compound; space group; system; method; remark; result
amorphous Hf2Si2O5N2; -; C on O's site, mean over sites; DFT-HSE06; "this method failed its lab check in oxides; a learned potential made the glass"; "(2-/1-) charge transition level above the VBM 2.51 eV; (2-/1-) charge transition level below the CBM 1.87 eV; (0/2+) charge transition level above the VBM 1.99 eV; (0/2+) charge transition level below the CBM 2.39 eV; (1-/1+) charge transition level above the VBM 2.11 eV; (1-/1+) charge transition level below the CBM 2.27 eV"
Ti6MoIr5; Cmmm; -; DFT-r2SCAN; -; "mean Bader effective charge QB of Ti 1.50 e; mean Bader effective charge QB of Mo -0.56 e; mean Bader effective charge QB of Ir -1.68 e"
indium phosphide (InP); -; Cr_i center, in the growth environment that most promotes this defect; r2SCAN+rVV10 with HSE06 band edges; further charges may be stable; "formation energy at the VBM for charge state +3 0.84 eV; formation energy at the VBM for charge state +2 0.62 eV; formation energy at the VBM for charge state +1 0.86 eV"
HfGe2SiO8; Immm; -; DFT-PBEsol; -; formation enthalpy -2.3 eV per atom